Formula	Space group	Functional	Result
AuCu2Zn	P4/mmm	GGA-PBEsol	volume of the conventional unit cell (4 atoms) 53.24 Å³
NbO4Sn	C2/c	HSE06 hybrid DFT	volume of the conventional unit cell (48 atoms) 611.5 Å³